DFT results

crystal of MoSe₂ grown at anion share 0.7 and a temperature of 1100 °C, with niobium doping of 10^20 per cm³
functional: HSE06 defect energies with mass action
log10 of the hole concentration in cm⁻³: 19.03
supersaturation expressed as a chemical potential difference: -0.698 eV

3C-SiC grown at T = 1400 °C with anion share 1 and doped with Al to a concentration of 10^18.05 cm^-3
functional: VASP (PBEsol with hybrid band edges)
log10 of the hole concentration in cm⁻³: 17.96
log₁₀ of the concentration of compensating charges in cm⁻³: 13.81
log10 of the solubility limit in cm⁻³: 18.99
supersaturation expressed as a chemical potential difference: -0.529 eV

crystal of SnS grown at anion share 1 and a temperature of 700 °C, with sodium doping of 10^19.9 per cm³
functional: HSE (33% exact exchange) defect energies in mass action
log10 of the hole concentration in cm⁻³: 19.98
supersaturation expressed as a chemical potential difference: -0.129 eV

crystal of CdTe grown at anion share 0.2 and a temperature of 1000 °C, with arsenic doping of 10^16.8 per cm³
functional: our DFT code (r2SCAN)
log10 of the hole concentration in cm⁻³: 17.68
acceptor ionization energy EA: 0.0518 eV
log10 of the solubility limit in cm⁻³: 20.09
supersaturation expressed as a chemical potential difference: -1.33 eV

crystal of InSe grown at anion share 0.7 and a temperature of 600 °C, with cadmium doping of 10^16.2 per cm³
functional: our DFT code (r2SCAN)
log10 of the hole concentration in cm⁻³: 16.11
log₁₀ of the concentration of compensating charges in cm⁻³: 15.39
log10 of the solubility limit in cm⁻³: 18.06
supersaturation expressed as a chemical potential difference: -0.377 eV

crystal of BAs grown at anion share 0.33 and a temperature of 900 °C, with beryllium doping of 10^18.72 per cm³
functional: HSE (25% exact exchange, 33% in cubic BN) defect energies in mass action
log10 of the hole concentration in cm⁻³: 18.72
supersaturation expressed as a chemical potential difference: -0.152 eV

4H-SiC crystal grown in hydrogen (10^−1 bar, 1400 °C, anion share 1) with Al incorporated at 10^17 cm⁻³ and then heat-treated at 1200 °C
functional: VASP (PBEsol)
remark: hydrogen from H2 or its compound with the anion, whichever gives it the lower chemical potential
log10 of the hole concentration in cm⁻³: 16.73
log10 of the solubility limit in cm⁻³: 19.85
supersaturation expressed as a chemical potential difference: -1.38 eV

as-grown Ge:Ga (Ga concentration 10^20.5 cm⁻³, growth at 750 °C)
functional: VASP (PBEsol with hybrid band edges)
log10 of the hole concentration in cm⁻³: 20.50

SnS doped to 10^19.7 cm⁻³ with silver, grown at 500 °C in 10^−4 bar of hydrogen with the anion chemical potential a fraction 1 of the way from the anion-poor to the anion-rich limit, and subsequently annealed at 350 °C
functional: our DFT code (r2SCAN)
remark: hydrogen from H2 or its compound with the anion, whichever gives it the lower chemical potential
log10 of the hole concentration in cm⁻³: 20.10
log₁₀ of the concentration of compensating charges in cm⁻³: 15.06
log10 of the solubility limit in cm⁻³: 19.68
supersaturation expressed as a chemical potential difference: 0.00429 eV

crystal of SnSe grown at anion share 1 and a temperature of 500 °C, with sodium doping of 10^19.6 per cm³
functional: VASP (PBEsol with hybrid band edges)
log10 of the hole concentration in cm⁻³: 19.61
log10 of the solubility limit in cm⁻³: 20.05
supersaturation expressed as a chemical potential difference: -0.161 eV

ZnTe, doped with 10^19.42 cm⁻³ As and 10^20.7 cm⁻³ S, grown at 770 °C with anion share 0.96
functional: VASP (PBEsol with hybrid band edges)
log10 of the hole concentration in cm⁻³: 18.30
acceptor ionization energy EA: 0.0495 eV
log₁₀ of the concentration of compensating charges in cm⁻³: 19.08
supersaturation expressed as a chemical potential difference: 0.391 eV

crystal of CuI grown at anion share 0.86 and a temperature of 200 °C, with sulfur doping of 10^15.1 per cm³
functional: VASP (PBEsol with hybrid band edges)
log10 of the hole concentration in cm⁻³: 18.80
log₁₀ of the concentration of compensating charges in cm⁻³: 16.29
log10 of the solubility limit in cm⁻³: 16.95
supersaturation expressed as a chemical potential difference: -0.0872 eV

AlP–GaP alloy (45% GaP) doped with Be to 10^20.3 cm⁻³, grown at 950 °C, anion share 0.6 and a hydrogen partial pressure of 10^−1 bar, with a post-growth anneal at 475 °C
functional: VASP (PBEsol with hybrid band edges)
log10 of the hole concentration in cm⁻³: 18.22
log₁₀ of the concentration of compensating charges in cm⁻³: 19.83
supersaturation expressed as a chemical potential difference: 0.0798 eV

crystal of CuI grown at anion share 0.77 and a temperature of 200 °C, with selenium doping of 10^17 per cm³
functional: VASP (PBEsol with hybrid band edges)
log10 of the hole concentration in cm⁻³: 18.66
log₁₀ of the concentration of compensating charges in cm⁻³: 16.87
supersaturation expressed as a chemical potential difference: 0.0748 eV

solid solution of 40 mol% GaAs in AlAs, Mg-doped at a level of 10^18.43 cm⁻³, after growth at 500 °C with anion share 0.3
functional: VASP (PBEsol)
log10 of the hole concentration in cm⁻³: 18.27
supersaturation expressed as a chemical potential difference: 0.135 eV

crystal of GaAs grown at anion share 0.55 and a temperature of 900 °C, with zinc doping of 10^19.35 per cm³
functional: HSE (33% exact exchange) defect energies in mass action
log10 of the hole concentration in cm⁻³: 19.35
log₁₀ of the concentration of compensating charges in cm⁻³: 15.1
supersaturation expressed as a chemical potential difference: -0.383 eV